{"formula": "monoclinic Ca8Ta16O31", "sg": "Cm", "xc": "DFT (r2SCAN)", "volume of the unit cell (Z = 2) [Å³]": 1396}
{"formula": "tetragonal mercury telluride", "sg": "P42/mnm", "xc": "DFT (r2SCAN)", "unit cell volume [Å³]": 301.1, "number of formula units Z": 4}
{"formula": "WSBr4", "sg": "I4", "xc": "r2SCAN+D4", "volume of the unit cell (12 atoms) [Å³]": 378.5}
{"formula": "trigonal Nb2Re2STe7", "sg": "P3m1", "xc": "r2SCAN+rVV10", "unit cell volume [Å³]": 307.2, "number of formula units Z": 1}
{"formula": "orthorhombic YPaOs", "sg": "Pnma", "xc": "DFT (r2SCAN)", "volume of the unit cell (Z = 4) [Å³]": 283.0, "volume per atom [Å³]": 23.58}
{"formula": "Li2CrO3", "sg": "Fddd", "xc": "r2SCAN+U", "conventional cell volume [Å³]": 779.5, "number of formula units Z": 16}
{"formula": "Ru3Rh2Al5", "sg": "P2/m", "xc": "r2SCAN+rVV10", "unit cell volume [Å³]": 131.3, "number of atoms in the cell": 10, "volume per atom [Å³]": 13.13}
{"formula": "orthorhombic In6AlGaAs8", "sg": "Amm2", "xc": "DFT (PBEsol)", "volume of the unit cell [Å³]": 856.8, "number of formula units Z": 2}
{"formula": "rhombohedral MgBeScF7", "sg": "R3", "xc": "hybrid DFT (HSE06)", "cell volume (hexagonal axes, 30 atoms) [Å³]": 548.4}
{"formula": "Ba2Bi2TiNb2O12", "sg": "Fmm2", "xc": "hybrid DFT (HSE06)", "unit cell volume (76 atoms) [Å³]": 1068}
{"formula": "orthorhombic Ni4HfZrSi4", "sg": "Cmmm", "xc": "MACE-MPA-0 (machine-learned potential)", "volume of the unit cell (20 atoms) [Å³]": 274.0}
{"formula": "hexagonal Ba3Ir(CN)3", "sg": "P-6", "xc": "DFT (r2SCAN)", "unit cell volume [Å³]": 219.8, "number of formula units Z": 1, "volume per atom [Å³]": 21.98}
{"formula": "monoclinic strontium mononitride", "sg": "C2/m", "xc": "DFT (r2SCAN)", "unit-cell volume (Z = 8) [Å³]": 343.0}
{"formula": "chalcopyrite cadmium tin phosphide", "sg": "I-42d", "xc": "DFT (r2SCAN)", "volume of the unit cell (16 atoms) [Å³]": 408.3}
{"formula": "cubic IrInSb", "sg": "F-43m", "xc": "DFT (r2SCAN)", "volume of the conventional unit cell (Z = 4) [Å³]": 258.5, "volume per atom [Å³]": 21.54}
{"formula": "monoclinic YNiCoO4", "sg": "P21/m", "xc": "r2SCAN+U", "unit cell volume [Å³]": 156.2, "number of atoms in the cell": 14, "volume per atom [Å³]": 11.16}